Simulation summary

At the GGA-PBEsol level, MoTa2C3 in No. 164 shows a frequency of the lowest Γ-point optical mode (negative values denote imaginary frequencies) of 106.6 cm⁻¹.
According to r²SCAN, hexagonal close-packed titanium has a frequency of the lowest Γ-point optical mode (negative values denote imaginary frequencies) of 146.3 cm⁻¹.